Computed values

According to r2SCAN with spin–orbit coupling, orthorhombic KNaTiS$_{3}$ (No. 63) has a magnitude of the valence-band spin splitting of 0.00 meV, an α (VB spin splitting) of 0.00 eV Å, a spin-splitting energy ΔE (CB) of 0.00 meV and a k-linear conduction-band spin-splitting coefficient of 0.00 eV Å.

At the r2SCAN with spin–orbit coupling level, triclinic C$_{12}$H$_{11}$IO (No. 2) shows a magnitude of the valence-band spin splitting of 0.00 meV, an α (VB spin splitting) of 0.00 eV Å, a spin-splitting energy ΔE (CB) of 0.00 meV and a k-linear conduction-band spin-splitting coefficient of 0.00 eV Å.

At the r2SCAN with spin–orbit coupling level, tetragonal Zr$_{2}$TiPt$_{4}$Sb$_{4}$ (No. 121) shows a magnitude of the valence-band spin splitting of 0.00 meV, an α (VB spin splitting) of 0.21 eV Å, a spin-splitting energy ΔE (CB) of 0.00 meV and a k-linear conduction-band spin-splitting coefficient of 0.08 eV Å.

At the r2SCAN with spin–orbit coupling level, monoclinic ordered Mg$_{0.8}$Zn$_{0.2}$O (No. 12) shows a magnitude of the valence-band spin splitting of 0.00 meV, an α (VB spin splitting) of 0.00 eV Å, a spin-splitting energy ΔE (CB) of 0.00 meV and a k-linear conduction-band spin-splitting coefficient of 0.00 eV Å.

According to r2SCAN with spin–orbit coupling, monoclinic C$_{2}$H$_{8}$CaN$_{8}$O$_{6}$ (No. 15) has a magnitude of the valence-band spin splitting of 0.00 meV, an α (VB spin splitting) of 0.00 eV Å, a spin-splitting energy ΔE (CB) of 0.00 meV and a k-linear conduction-band spin-splitting coefficient of 0.00 eV Å.

According to r2SCAN with spin–orbit coupling, C8H7CuIN3 (P-1) has a magnitude of the valence-band spin splitting of 0.00 meV, an α (VB spin splitting) of 0.00 eV Å, a spin-splitting energy ΔE (CB) of 0.00 meV and a k-linear conduction-band spin-splitting coefficient of 0.00 eV Å.

At the r2SCAN with spin–orbit coupling level, CsRb2SrCl5 (Immm) shows a magnitude of the valence-band spin splitting of 0.00 meV, an α (VB spin splitting) of 0.00 eV Å, a spin-splitting energy ΔE (CB) of 0.00 meV and a k-linear conduction-band spin-splitting coefficient of 0.00 eV Å.

According to r2SCAN with spin–orbit coupling, Rb2K2ZnAs2 (R-3m) has a magnitude of the valence-band spin splitting of 0.00 meV, an α (VB spin splitting) of 0.00 eV Å, a spin-splitting energy ΔE (CB) of 0.00 meV and a k-linear conduction-band spin-splitting coefficient of 0.00 eV Å.

According to r2SCAN with spin–orbit coupling, orthorhombic NiHfSnS$_{3}$ (No. 63) has a magnitude of the valence-band spin splitting of 0.00 meV, an α (VB spin splitting) of 0.00 eV Å, a spin-splitting energy ΔE (CB) of 0.00 meV and a k-linear conduction-band spin-splitting coefficient of 0.00 eV Å.

At the r2SCAN with spin–orbit coupling level, hexagonal RbScTe$_{2}$ (No. 194) shows a magnitude of the valence-band spin splitting of 0.00 meV, an α (VB spin splitting) of 0.00 eV Å, a spin-splitting energy ΔE (CB) of 0.00 meV and a k-linear conduction-band spin-splitting coefficient of 0.00 eV Å.

According to r2SCAN with spin–orbit coupling, orthorhombic ordered Mg$_{0.5}$Zn$_{0.5}$Se (No. 62) has a magnitude of the valence-band spin splitting of 0.00 meV, an α (VB spin splitting) of 0.00 eV Å, a spin-splitting energy ΔE (CB) of 0.00 meV and a k-linear conduction-band spin-splitting coefficient of 0.00 eV Å.

According to r2SCAN with spin–orbit coupling, monoclinic Li$_{3}$PaBr$_{2}$Cl$_{6}$ (No. 12) has a magnitude of the valence-band spin splitting of 0.00 meV, an α (VB spin splitting) of 0.00 eV Å, a spin-splitting energy ΔE (CB) of 0.00 meV and a k-linear conduction-band spin-splitting coefficient of 0.00 eV Å.

According to r2SCAN with spin–orbit coupling, tetragonal Ca$_{3}$CdS$_{4}$ (No. 123) has a magnitude of the valence-band spin splitting of 0.00 meV, an α (VB spin splitting) of 0.00 eV Å, a spin-splitting energy ΔE (CB) of 0.00 meV and a k-linear conduction-band spin-splitting coefficient of 0.00 eV Å.

At the r2SCAN with spin–orbit coupling level, ZnIn2Te4 (I-42m) shows a magnitude of the valence-band spin splitting of 0.00 meV, an α (VB spin splitting) of 0.14 eV Å, a spin-splitting energy ΔE (CB) of 0.00 meV and a k-linear conduction-band spin-splitting coefficient of 0.22 eV Å.

According to r2SCAN with spin–orbit coupling, trigonal LiYCdBr$_{6}$ (No. 163) has a magnitude of the valence-band spin splitting of 0.00 meV, an α (VB spin splitting) of 0.00 eV Å, a spin-splitting energy ΔE (CB) of 0.00 meV and a k-linear conduction-band spin-splitting coefficient of 0.00 eV Å.

According to r2SCAN with spin–orbit coupling, hexagonal Sr$_{5}$As$_{3}$H (No. 193) has a magnitude of the valence-band spin splitting of 0.00 meV, an α (VB spin splitting) of 0.00 eV Å, a spin-splitting energy ΔE (CB) of 0.00 meV and a k-linear conduction-band spin-splitting coefficient of 0.00 eV Å.

At the r2SCAN with spin–orbit coupling level, monoclinic La$_{3}$PO$_{3}$ (No. 12) shows a magnitude of the valence-band spin splitting of 0.00 meV, an α (VB spin splitting) of 0.00 eV Å, a spin-splitting energy ΔE (CB) of 0.00 meV and a k-linear conduction-band spin-splitting coefficient of 0.00 eV Å.

According to r2SCAN with spin–orbit coupling, orthorhombic Rb$_{2}$PtPo$_{2}$ (No. 71) has a magnitude of the valence-band spin splitting of 0.00 meV, an α (VB spin splitting) of 0.00 eV Å, a spin-splitting energy ΔE (CB) of 0.00 meV and a k-linear conduction-band spin-splitting coefficient of 0.00 eV Å.

According to r2SCAN with spin–orbit coupling, monoclinic Sr$_{4}$Sn$_{4}$O$_{11}$ (No. 6) has a magnitude of the valence-band spin splitting of 0.00 meV and a spin-splitting energy ΔE (CB) of 0.00 meV.

At the r2SCAN with spin–orbit coupling level, Na5AlO4 (Pbca) shows a magnitude of the valence-band spin splitting of 0.00 meV, an α (VB spin splitting) of 0.00 eV Å, a spin-splitting energy ΔE (CB) of 0.00 meV and a k-linear conduction-band spin-splitting coefficient of 0.00 eV Å.

According to r2SCAN with spin–orbit coupling, monoclinic Ba$_{2}$SrIn$_{2}$As$_{4}$ (No. 12) has a magnitude of the valence-band spin splitting of 0.00 meV, an α (VB spin splitting) of 0.00 eV Å, a spin-splitting energy ΔE (CB) of 0.00 meV and a k-linear conduction-band spin-splitting coefficient of 0.00 eV Å.

At the r2SCAN with spin–orbit coupling level, monoclinic SrAlH$_{4}$I (No. 12) shows a magnitude of the valence-band spin splitting of 0.00 meV, an α (VB spin splitting) of 0.00 eV Å, a spin-splitting energy ΔE (CB) of 0.00 meV and a k-linear conduction-band spin-splitting coefficient of 0.00 eV Å.

At the r2SCAN with spin–orbit coupling level, trigonal CsSrSbBr$_{6}$ (No. 149) shows a magnitude of the valence-band spin splitting of 51 meV and a spin-splitting energy ΔE (CB) of 320 meV.

According to r2SCAN with spin–orbit coupling, hexagonal Sr$_{3}$(BO$_{3}$)P (No. 194) has a magnitude of the valence-band spin splitting of 0.00 meV, an α (VB spin splitting) of 0.00 eV Å, a spin-splitting energy ΔE (CB) of 0.00 meV and a k-linear conduction-band spin-splitting coefficient of 0.00 eV Å.

At the r2SCAN with spin–orbit coupling level, orthorhombic K$_{2}$TiTeS$_{2}$ (No. 63) shows a magnitude of the valence-band spin splitting of 0.00 meV, an α (VB spin splitting) of 0.00 eV Å, a spin-splitting energy ΔE (CB) of 0.00 meV and a k-linear conduction-band spin-splitting coefficient of 0.00 eV Å.

At the r2SCAN with spin–orbit coupling level, argyrodite Ag$_{7}$PS$_{6}$ shows a magnitude of the valence-band spin splitting of 0.00 meV, an α (VB spin splitting) of 0.11 eV Å and a spin-splitting energy ΔE (CB) of 0.00 meV.

At the r2SCAN with spin–orbit coupling level, orthorhombic CaNb$_{2}$S$_{4}$ (No. 57) shows a magnitude of the valence-band spin splitting of 0.00 meV, an α (VB spin splitting) of 0.00 eV Å, a spin-splitting energy ΔE (CB) of 0.00 meV and a k-linear conduction-band spin-splitting coefficient of 0.00 eV Å.

At the r2SCAN with spin–orbit coupling level, cubic (N$_{2}$H$_{6}$)Cl$_{2}$ (No. 205) shows a magnitude of the valence-band spin splitting of 0.00 meV, an α (VB spin splitting) of 0.00 eV Å, a spin-splitting energy ΔE (CB) of 0.00 meV and a k-linear conduction-band spin-splitting coefficient of 0.00 eV Å.

According to r2SCAN with spin–orbit coupling, orthorhombic CsAlCl$_{4}$ (cesium tetrachloroaluminate) (No. 62) has a magnitude of the valence-band spin splitting of 0.00 meV, an α (VB spin splitting) of 0.00 eV Å, a spin-splitting energy ΔE (CB) of 0.00 meV and a k-linear conduction-band spin-splitting coefficient of 0.00 eV Å.

At the r2SCAN with spin–orbit coupling level, monoclinic Cs$_{2}$Sb$_{4}$O$_{11}$ (No. 12) shows a magnitude of the valence-band spin splitting of 0.00 meV, an α (VB spin splitting) of 0.00 eV Å, a spin-splitting energy ΔE (CB) of 0.00 meV and a k-linear conduction-band spin-splitting coefficient of 0.00 eV Å.

At the r2SCAN with spin–orbit coupling level, hexagonal Tl2ThF6 (P-62m) shows a magnitude of the valence-band spin splitting of 0.00 meV and a spin-splitting energy ΔE (CB) of 0.00 meV.

At the r2SCAN with spin–orbit coupling level, Li3Sr2PaSe6 (C2/m) shows a magnitude of the valence-band spin splitting of 0.00 meV, an α (VB spin splitting) of 0.00 eV Å, a spin-splitting energy ΔE (CB) of 0.00 meV and a k-linear conduction-band spin-splitting coefficient of 0.00 eV Å.